compound  space group  system  theory  volume per atom [Å³/atom]
AgVF5  C2/c  -  r2SCAN+U  14
SrPdAuSi2  I-4m2  -2.4% [110] uniaxial strain  MACE-MPA-0 (machine-learned potential)  19